DFT results

[r²SCAN] orthorhombic GeV₂O₆ [Pnnm, #58]: cell volume = 173.3 Å³, number of formula units Z = 2, volume per atom = 9.630 Å³
[PBE0] orthorhombic CaBiMgO₂(AsO₄) [Pnma, #62]: cell volume = 570.4 Å³, number of atoms in the cell = 40
[r²SCAN] trigonal scandium aluminum nitride ScAl₂N₃ [P3m1, #156]: cell volume = 70.44 Å³, number of atoms in the cell = 6
[HSE06] rhombohedral MgInAsSe [R3m, #160]: cell volume (hexagonal axes, 12 atoms) = 332.4 Å³, volume per atom = 27.70 Å³
[PBEsol] MgHgZn2Se2S2 [Cm]: cell volume = 368.9 Å³, number of formula units Z = 2
[PBE] B19 TiPd: cell volume (Z = 2) = 62.95 Å³
[r²SCAN] orthorhombic ThAl₄ intermetallic [Imma, #74]: cell volume (20 atoms) = 405.4 Å³
[r²SCAN] cubic ScHfCo₄ intermetallic [F-43m, #216]: cell volume (24 atoms) = 325.9 Å³, volume per atom = 13.58 Å³
[r²SCAN] SrAg [Pnma]: cell volume = 505.8 Å³, number of formula units Z = 8
[r2SCAN+U] triclinic barium lanthanum iron oxide Ba₃La₂Fe₃O₁₂ [P1, #1]: cell volume = 273.2 Å³, number of formula units Z = 1
[PBE] orthorhombic calcium samarium cobalt arsenide CaSmCo₃As₂ [Pmma, #51]: cell volume (14 atoms) = 244.9 Å³
[r²SCAN] Pb7Se4Te3 [R3m]: cell volume (hexagonal axes) = 1331 Å³, number of formula units Z = 3
[PET-OMAD-S (machine-learned potential)] HfPbO4 [P-421m]: cell volume (12 atoms) = 159.4 Å³
[MACE-MPA-0 (machine-learned potential)] rhombohedral Ti₂Ni₃Cu₃ intermetallic [R32, #155]: cell volume (hexagonal axes) = 302.8 Å³, number of formula units Z = 3
[rev-vdW-DF2] trigonal ScGe₂SbS₅ [P3m1, #156]: cell volume (Z = 1) = 192.2 Å³
[HSE06] hexagonal potassium niobium sulfide KNbS₂ [P-6m2, #187]: cell volume (Z = 1) = 79.43 Å³